Formula & Space group & Functional & Remark & Largest atom-resolved magnetic moment [Bohr magnetons] & Js [T] & Absolute spin polarisation at the Fermi level [%] & Energy advantage of parallel spin alignment over the best alternative arrangement [meV per magnetic atom] \\
\hline
NiSe & R3m & r²SCAN+rVV10 & the magnetic order is undecided & 0.42 & 0.00 & 0.00 & -3 \\